Task: estimate the r2SCAN+rVV10 result for Cs2KScI6 (space group #225).
Answer: conventional cell volume 1841 Å³, number of formula units Z 4 and volume per atom 46.03 Å³